Computed values

TlAcNb2O7 (P4/mmm, #123) by r²SCAN -> valence-band separation Ev1 − Ev2 0.00 eV
(H3O)I·2H2O (Cc) by r²SCAN+rVV10 -> valence-band separation Ev1 − Ev2 0.00 eV
HfHCl3 (Ima2, #46) by r²SCAN+rVV10 -> valence-band separation Ev1 − Ev2 0.00 eV
CaSc2TiO6 (R3) by r²SCAN -> valence-band separation Ev1 − Ev2 0.09 eV
C12H4O2S5 (P-1, #2) by r²SCAN+rVV10 -> valence-band separation Ev1 − Ev2 0.77 eV
niobium titanium phosphate (TiNb(PO4)3) (R3c, #161) by r²SCAN -> valence-band separation Ev1 − Ev2 0.02 eV
Cs3AuS2 (R-3c, #167) by r²SCAN+rVV10 -> valence-band separation Ev1 − Ev2 0.00 eV
CaErO(BO3) (Pnma, #62) by r²SCAN -> valence-band separation Ev1 − Ev2 0.00 eV
Ag2GeBr4 (Fdd2, #43) by r²SCAN+rVV10 -> valence-band separation Ev1 − Ev2 0.00 eV
Ga4SnSb2Se (I-42m, #121) by r²SCAN+rVV10 -> valence-band separation Ev1 − Ev2 0.03 eV
C5H12BaCl2O11P2 (C2/m, #12) by r²SCAN+rVV10 -> valence-band separation Ev1 − Ev2 0.03 eV
Rb2PdIBr3 (Amm2) by r²SCAN+rVV10 -> valence-band separation Ev1 − Ev2 0.22 eV
CdTeO4 (P2/c) by r²SCAN -> valence-band separation Ev1 − Ev2 0.29 eV
C12H30IN6NaO6 (R-3, #148) by r²SCAN+rVV10 -> valence-band separation Ev1 − Ev2 0.01 eV
hcp krypton by r²SCAN+rVV10 -> valence-band separation Ev1 − Ev2 0.00 eV
KSbBrF3 (P-1, #2) by r²SCAN -> valence-band separation Ev1 − Ev2 0.09 eV
K3PO3S (P21/m, #11) by r²SCAN -> valence-band separation Ev1 − Ev2 0.00 eV
calcium hexaborate (CaB6O10) (P21/c, #14) by r²SCAN -> valence-band separation Ev1 − Ev2 0.00 eV
monoclinic calcium gallate by r²SCAN -> valence-band separation Ev1 − Ev2 0.00 eV
Na2CaP4O12 (P4/nbm) by r²SCAN -> valence-band separation Ev1 − Ev2 0.11 eV
Ba3LaZnWReO12 (R3m, #160) by r²SCAN -> valence-band separation Ev1 − Ev2 0.00 eV
CsAu2PS4 (I222, #23) by r²SCAN+rVV10 -> valence-band separation Ev1 − Ev2 0.37 eV
Sb2O(SO4)2 (P41212, #92) by r²SCAN -> valence-band separation Ev1 − Ev2 0.00 eV
Ba2ScTaSe6 (Fm-3m, #225) by r²SCAN+rVV10 -> valence-band separation Ev1 − Ev2 0.00 eV